Calculated properties

SrCuAgSnSSe3 (P1) | DFT-r2SCAN | density 5.290 g/cm³ | mean distance to the nearest neighbour 2.511 Å | lattice constant a 6.436 Å | lattice constant b 6.436 Å | lattice constant c 6.441 Å | mean distance from the Sn site to its 4 nearest neighbours 2.514 Å
LiBO2 (P21/c) | DFT-r2SCAN | gap slope with pressure 246 meV/GPa | theoretical gap slope with log volume -8.55 eV | theoretical least direct gap slope with log volume -8.55 eV | hydrostatic bulk modulus 34.7 GPa
FeAsS(001) surface (P21/c), ISPIN = 1 | DFT-r2SCAN | surface energy 1.21 J/m2
S (Cmcm) | HSE06+D3 | longest distance from S to its first shell of neighbours 1.862 Å